First-principles data

Crystal  Space group  System  Theory  Remark  Result
tetragonal SnHgAg₂Te₄  I4̄  -  HSEsol  -  calculated minimum direct band gap 0.49 eV; crystal density 6.63 g/cm^3; formation energy ΔE_cp relative to the most competing phases -15 meV per atom
rhombohedral NbSr₃Ba₃O₈  R3̄m  -  r²SCAN  may be too low, without LO-TO splitting  maximum phonon wavenumber 631 cm-1
tetragonal Ag₂BaBS₄  I4̄2m  -  r²SCAN  -  shear modulus 25.3 GPa; E-modulus 66.9 GPa; Poisson's coefficient ν 0.32; crystal density 4.96 g/cm^3; bulk modulus 60.8 GPa
orthorhombic ZrHfSi₂  Amm2  As_Si defect (next to 4 Hf, 2 Si and 3 Zr), substitution level 1/12  SevenNet-l3i5 (machine-learned potential)  -  substitution energy E_sub 0.24 eV
C20H10Cl2N2O2  P-1  -  r2SCAN+rVV10  -  energy above hull (E_hull) 247 meV per atom; energy of cohesion 5.56 eV per atom; crystal density 1.75 g/cm^3
monoclinic NiNb₂Se₄S₂  C2/m  -  r2SCAN+rVV10  -  heat of formation -0.84 eV per atom
mottramite (PbCuVO₅H)  -  -  r2SCAN+U  -  modulus of the Cu atomic spin moment with SO coupling 0.72 μB
TiGeO4  I-4  -  vdW-DF2  -  arithmetic mean of the Voigt and Reuss shear moduli 9.89 GPa; modulus of elasticity (Hill average) 22.78 GPa; c11 30.59 GPa; c12 -10.92 GPa; c13 7.66 GPa
trigonal MgCl₂ (0001) on top of orthorhombic FeP₂ (010)  -  -  r2SCAN+rVV10 with HSE06 band edges  -  valence band discontinuity ΔE_v (positive if higher in MgCl₂) -2.55 eV; conduction band discontinuity ΔE_c (positive if higher in MgCl₂) 2.84 eV
tetragonal RuNiCr₂  I4/mmm  -  r²SCAN  -  modulus of the nickel nuclear quadrupole coupling e²Qq/h 6.98 MHz; highest Ni NQR frequency 3.49 MHz; electric field gradient V_zz at Ru 3.67 ×10²¹ V/m²; asymmetry parameter η of the Ru EFG tensor 0.00; modulus of the ruthenium nuclear quadrupole coupling e²Qq/h 40.8 MHz; highest Ru NQR frequency 12.2 MHz
rhombohedral CaBaF₂  R3̄m  -  PBEsol  -  bulk elastic modulus 41 GPa
orthorhombic Ag₂S₃  Fdd2  -  r2SCAN+rVV10  -  atomic volume 22.3 A^3/atom